At the DFT (PBEsol) level, Bi2CdBa2 [#36] shows a formation energy of -0.79 eV/atom.
According to r2SCAN meta-GGA, Pd6ScLa [#123] has a states at the Fermi level of 0.29 per eV per atom.
According to r2SCAN+rVV10 with HSE06 band edges, tetragonal PbTiO3(100) with a NaErS2(10-14) overlayer (remark: 4f levels left out) has a valence offset (film less substrate) of 0.97 eV and a conduction offset (film less substrate) of 1.25 eV.
According to r2SCAN meta-GGA, Ga4In2SbP5 [#8] has an energy of mixing from InGa2P3 and InGa2Sb3 in the Cmc21 structure of 47.55 meV/atom.